Calculated properties

Calculations on B1 barium telluride (+1.5% strain along the [110] axis, no transverse cell relaxation) with HSEsol yield a calculated Eg (direct) of 2.615 eV.